Simulation summary

At the r2SCAN+rVV10 shifted to the HSE06 gap level, C₆H₁₂O₂N₂ in P1̄, no. 2 shows a static index of refraction (electronic only) of 1.63, a high-frequency relative permittivity of 2.66, a 589 nm refractive index of 1.65, a zero-frequency electronic birefringence Δn(0) of 0.196, a Δn(589 nm) of 0.208 and an Abbe number of 58.